Computed values

Formula & Space group & Functional & Remark & B/G ratio & Longitudinal acoustic velocity [km s⁻¹] & Transverse sound velocity [km s⁻¹] & v$_m$ [km s⁻¹] & Debye temperature θ$_D$ [K] & Minimum lattice thermal conductivity κ$_{min}$ [W/(m K)] \\
\hline
EuKP$_4$O$_{12}$ & P2$_1$/c, monoclinic & r²SCAN & - & 1.77 & 5.40 & 3.06 & 3.41 & 425 & 1.1 \\
Sr-Ca-Cu compound Sr$_2$CaCu$_2$ & P4/mbm, tetragonal & r²SCAN & metallic, and in good metals electrons carry most of the heat & 1.91 & 3.52 & 1.95 & 2.17 & 208 & 0.43 \\
Gd$_4$GeO$_8$ & Pnma, orthorhombic & r²SCAN & - & 2.43 & 5.01 & 2.58 & 2.89 & 356 & 0.97 \\
monoclinic germanium monophosphide & - & r2SCAN+rVV10 & - & 1.26 & 4.19 & 2.60 & 2.87 & 308 & 0.68 \\
Ca-Zn-Al compound Ca$_2$ZnAl$_7$ & P$\bar{4}$m2, tetragonal & r²SCAN & metallic, and in good metals electrons carry most of the heat & 1.83 & 6.30 & 3.54 & 3.94 & 428 & 0.99 \\
Ca-Ni-Cu compound CaNi$_4$Cu & P$\bar{6}$m2, hexagonal & r²SCAN & metallic, and in good metals electrons carry most of the heat & 1.99 & 5.69 & 3.12 & 3.48 & 434 & 1.2 \\
La$_2$Pd$_6$P$_3$ (lanthanum palladium phosphide) & P$\bar{6}$2m, hexagonal & r²SCAN & metallic, and in good metals electrons carry most of the heat & 2.66 & 4.81 & 2.41 & 2.70 & 306 & 0.78 \\
YMg2In3 & Cmmm & r²SCAN & metallic, and in good metals electrons carry most of the heat & 1.52 & 4.29 & 2.54 & 2.81 & 292 & 0.63 \\
chlorspodiosite (Ca$_2$PO$_4$Cl) & - & r²SCAN & - & 1.63 & 6.63 & 3.85 & 4.27 & 521 & 1.3 \\
Rb2CrF6 & Fm-3m & r2SCAN+U & - & 3.01 & 2.86 & 1.37 & 1.54 & 178 & 0.47 \\
tetragonal molybdenum(IV) oxide & - & r2SCAN+U & - & 2.46 & 7.85 & 4.03 & 4.52 & 595 & 1.7 \\
BaV(BO3)2 & R-3 & r2SCAN+U & - & 2.28 & 6.27 & 3.30 & 3.69 & 482 & 1.4 \\
V-Ir-Zn compound V$_4$Ir$_5$Zn & P4/mmm, tetragonal & r²SCAN & metallic, and in good metals electrons carry most of the heat & 2.06 & 5.36 & 2.91 & 3.24 & 403 & 1.1 \\
Zr-Ni-Zn compound ZrNi$_2$Zn & Fm$\bar{3}$m, cubic & r²SCAN & metallic, and in good metals electrons carry most of the heat & 3.64 & 5.16 & 2.32 & 2.61 & 324 & 0.95 \\
Ba-Sr-In compound BaSrIn$_2$ & Pmm2, orthorhombic & r²SCAN & metallic, and in good metals electrons carry most of the heat & 1.91 & 2.78 & 1.55 & 1.72 & 156 & 0.30 \\
Nb-V-W compound NbV$_6$W & Amm2, orthorhombic & r²SCAN & metallic, and in good metals electrons carry most of the heat & 3.55 & 5.34 & 2.42 & 2.73 & 334 & 0.96 \\
Ca-Mg-Ir compound Ca$_2$Mg$_3$Ir & P6$_3$/mmc, hexagonal & r²SCAN & metallic, and in good metals electrons carry most of the heat & 2.43 & 4.36 & 2.25 & 2.51 & 262 & 0.60 \\
Ca-Ni-Ga compound Ca$_4$Ni$_4$Ga & C2/m, monoclinic & r²SCAN & metallic, and in good metals electrons carry most of the heat & 2.00 & 4.75 & 2.60 & 2.90 & 317 & 0.75 \\
Ti6Ga2C & P4/mmm & r²SCAN & metallic, and in good metals electrons carry most of the heat & 1.68 & 6.77 & 3.90 & 4.33 & 520 & 1.3 \\
SrMnC$_2$O$_6$ & R$\bar{3}$, rhombohedral & r2SCAN+U & - & 2.85 & 5.94 & 2.91 & 3.26 & 423 & 1.2 \\
Sc$_6$Si$_2$SbSe$_3$ & C2/m, monoclinic & r²SCAN & metallic, and in good metals electrons carry most of the heat & 1.54 & 5.74 & 3.39 & 3.75 & 402 & 0.90 \\
BaTi$_{11}$O$_{20}$ (barium titanium oxide) & P$\bar{1}$, triclinic & r2SCAN+U & - & 1.95 & 7.64 & 4.21 & 4.70 & 623 & 1.8 \\
Ni3Mn3S8 & R-3m & r²SCAN & metallic, and in good metals electrons carry most of the heat & 1.85 & 5.37 & 3.01 & 3.35 & 395 & 1.0 \\
FeMg$_3$Ca$_4$Si$_8$O$_{24}$ & P1, triclinic & r2SCAN+U & - & 1.70 & 7.82 & 4.49 & 4.99 & 666 & 1.9 \\
TaPtS$_5$ (tantalum platinum sulfide) & Cmcm, orthorhombic & r2SCAN+rVV10 & metallic, and in good metals electrons carry most of the heat & 2.22 & 3.49 & 1.85 & 2.07 & 228 & 0.55 \\
Ba7Ca2Mn5O20 & R-3m & r2SCAN+U & - & 1.99 & 5.43 & 2.98 & 3.32 & 402 & 1.1 \\
CsNO$_2$ (caesium nitrite) & P3$_1$21, trigonal & r²SCAN & - & 2.38 & 2.78 & 1.44 & 1.62 & 177 & 0.43 \\
Ag3Au4 & Immm & r²SCAN & metallic, and in good metals electrons carry most of the heat & 4.66 & 3.34 & 1.36 & 1.54 & 177 & 0.50 \\
Sr3MgGe2O8 & C2/c & r²SCAN & - & 1.78 & 5.89 & 3.34 & 3.71 & 463 & 1.2 \\
Ni-Cu-Ga compound Ni$_6$CuGa$_5$ & Cmmm, orthorhombic & r²SCAN & metallic, and in good metals electrons carry most of the heat & 4.45 & 5.06 & 2.10 & 2.38 & 311 & 1.0 \\
Sc$_4$SeS$_5$ & C2/m, monoclinic & r²SCAN & - & 1.64 & 5.73 & 3.33 & 3.69 & 391 & 0.87 \\
cubic perovskite potassium calcium trifluoride & - & r²SCAN & - & 1.95 & 5.93 & 3.27 & 3.64 & 420 & 1.0 \\